r²SCAN run on CaPbSiO5 (space group C2/c) finished: zz component of the Si electric-field-gradient tensor in its principal axis system = -0.97 ×10²¹ V/m², silicon electric field gradient (EFG) asymmetry parameter = 0.81
r²SCAN+rVV10 run on Li(NH3)2NH2 (space group C2221) finished: hull distance = 20 meV/atom, cohesive energy = 3.31 eV atom⁻¹, crystal density = 1.08 g/cc
r²SCAN run on LaRh3As2 (space group C2/m) finished: Fermi-level DOS projected onto La 5d orbitals (per eV per La atom) = 0.22, Fermi-level DOS projected onto La 4f orbitals (per eV per La atom) = 0.047, Fermi-level DOS projected onto Rh 4d orbitals (per eV per Rh atom) = 0.42, Fermi-level DOS projected onto As 4s orbitals (per eV per As atom) = 0.016, Fermi-level DOS projected onto As 4p orbitals (per eV per As atom) = 0.17
r²SCAN run on LaPdAl2Ge (space group I4mm) finished: intensity reflection coefficient at 450 nm = 53 %, intensity reflection coefficient at 550 nm = 54 %, intensity reflection coefficient at 633 nm = 55 %, intensity reflection coefficient at 650 nm = 55 %
PBEsol run on MgGaAlSe3Te (space group P1) finished: Hill-averaged shear modulus G_H = 17.70 GPa, Young's modulus E in the Hill approximation = 45.25 GPa, ν_VRH = 0.278, longitudinal sound speed in the polycrystalline material = 3.652 km s⁻¹, polycrystalline shear wave velocity = 2.024 km s⁻¹, Debye characteristic temperature from elastic data = 224.7 K
r²SCAN run on TaNbRhIr (space group I-4m2), 193Ir nuclear gamma resonance (NGR) spectrum finished: Ir Mössbauer shift δ (w.r.t. Ir metal) = 1.30 mm/s
r²SCAN run on SrMg3Zn (space group P21/m) finished: magnitude of the Zn quadrupole coupling constant = 8.60 MHz, frequency of the uppermost Zn NQR line = 2.49 MHz
r²SCAN run on Cs4IrO5 (space group I4) finished: antiferromagnetic ordering temperature = 6.4 K, magnetic ordering temperature in the mean-field approximation = 9.3 K, Curie–Weiss temperature = -17 K, magnon energy bandwidth = 1.9 meV, maximum magnon velocity v_max = 1.3 km s⁻¹, smallest spin wave velocity = 0.68 km s⁻¹